Simulation summary

With r2SCAN+rVV10, we obtain for Co3PtNi2 in P2/m a volume of the conventional unit cell (Z = 1) of 69.26 Å³.
Calculations on β-uranium sesquinitride with GGA-PBEsol yield a volume of the conventional unit cell (Z = 1) of 65.73 Å³.
With GGA-PBE, we obtain for tetragonal Ta₂NbC₃ in No. 139 a volume of the conventional unit cell (Z = 2) of 134.9 Å³.
With r2SCAN+U, we obtain for tetragonal Cu₂PdO₃ in No. 131 a unit cell volume (Z = 2) of 136.9 Å³.
Calculations on EuSeO3 in P-1 with HSE06 hybrid DFT yield a unit cell volume of 183.8 Å³, a number of formula units Z of 2 and a volume per atom of 18.38 Å³.
Calculations on rhombohedral lithium bismuthate (LiBiO₃) in No. 167 with GGA-PBEsol yield a unit-cell volume (hexagonal axes, Z = 6) of 358.5 Å³.
Calculations on tetragonal Ga₈Sb₅As₃ in No. 119 with GGA-PBEsol yield a unit cell volume of 841.4 Å³, a number of formula units Z of 2 and a volume per atom of 26.29 Å³.
With GGA-PBEsol, we obtain for Si2GeSn in Cm a volume of the unit cell of 574.2 Å³, a number of formula units Z of 6 and a volume per atom of 23.93 Å³.
With r2SCAN meta-GGA, we obtain for rhombohedral Cs₃Rb₂CuBiSb in No. 160 a volume of the unit cell (hexagonal axes) of 1040 Å³, a number of formula units Z of 3 and a volume per atom of 43.33 Å³.
With r2SCAN meta-GGA, we obtain for rhombohedral Pd₄InGa₃ in No. 146 a volume of the unit cell (hexagonal axes) of 374.4 Å³ and a number of formula units Z of 3.
Calculations on tetragonal Sr₂TiIrO₆ in No. 87 with r2SCAN meta-GGA yield a unit cell volume (20 atoms) of 243.3 Å³.
With MS2, we obtain for CrCl3 in C2/m a unit-cell volume (Z = 4) of 389.9 Å³.
Calculations on trigonal SrSb₂Te₄ in No. 164 with r2SCAN meta-GGA yield a unit cell volume of 2687 Å³ and a number of formula units Z of 11.
With r2SCAN meta-GGA, we obtain for TaNbP2 in P4/mmm a volume of the conventional unit cell of 64.53 Å³, a number of atoms in the cell of 4 and a volume per atom of 16.13 Å³.
With PET-OMat-S (machine-learned potential), we obtain for CsCl-type cobalt monosilicide in No. 221 a unit cell volume (2 atoms) of 21.60 Å³.
With GGA-PBEsol, we obtain for triclinic Cs₃P₂Br₄Cl₅ in No. 1 a volume of the unit cell of 426.7 Å³ and a number of atoms in the cell of 14.
Calculations on tetragonal SnSiO₄ in No. 82 with PBE+D3(BJ) yield a unit cell volume of 207.2 Å³ and a number of atoms in the cell of 12.
With r2SCAN+D4, we obtain for monoclinic As₈S₉Cl₂ in No. 8 a conventional cell volume of 1022 Å³ and a number of formula units Z of 2.
With rev-vdW-DF2, we obtain for monoclinic HfWSnS₆ in No. 8 a cell volume V (Z = 2) of 385.4 Å³.
Calculations on YVFe10Co in Imm2 with r2SCAN meta-GGA yield a conventional cell volume of 343.2 Å³ and a number of formula units Z of 2.
With HSE06 hybrid DFT, we obtain for monoclinic SrCaMg₄N₄ in No. 11 a unit cell volume of 271.2 Å³ and a number of formula units Z of 2.
With PET-OMat-S (machine-learned potential), we obtain for tetragonal Cu₄Zn₅ in No. 139 (remark: doubtful: it relaxed to a cell whose proportions differ from the given one's by over 8%) a unit cell volume of 236.7 Å³, a number of formula units Z of 2 and a volume per atom of 13.15 Å³.
Calculations on orthorhombic Ti₆CuGa₅ in No. 65 with r2SCAN meta-GGA yield a unit-cell volume (Z = 2) of 366.2 Å³.
Calculations on YNbN2 in R-3m with PET-OMAD-S (machine-learned potential) yield a cell volume V (hexagonal axes) of 143.8 Å³ and a number of atoms in the cell of 12.
Calculations on rhombohedral Hg₇S₆Se in No. 160 with PET-OMAD-S+D3(BJ) (machine-learned potential) yield a volume of the conventional unit cell (hexagonal axes, Z = 3) of 1050 Å³.
Calculations on monoclinic GeSi₂O₆ in No. 5 with GGA-PBE yield a unit-cell volume of 245.7 Å³, a number of atoms in the cell of 18 and a volume per atom of 13.65 Å³.
With SG4, we obtain for triclinic Cu₂HPS₄ in No. 1 a volume of the unit cell (8 atoms) of 128.6 Å³ and a volume per atom of 16.07 Å³.
With r2SCAN meta-GGA, we obtain for half-Heusler MgPdSb a conventional cell volume of 249.4 Å³ and a number of formula units Z of 4.
Calculations on tetragonal Y₅PdAl₄ in No. 123 with GGA-PBEsol yield a conventional cell volume of 222.8 Å³ and a number of formula units Z of 1.
With MACE-MPA-0 (machine-learned potential), we obtain for tetragonal TaMn₄Al₃ in No. 123 a cell volume of 107.5 Å³ and a number of formula units Z of 1.
With r2SCAN meta-GGA, we obtain for cubic Nb₄Ga₂C in No. 227 a cell volume (Z = 16) of 1699 Å³ and a volume per atom of 15.17 Å³.
With r2SCAN meta-GGA, we obtain for tetragonal Pt₅CuZn₄ in No. 123 a unit-cell volume of 139.9 Å³ and a number of atoms in the cell of 10.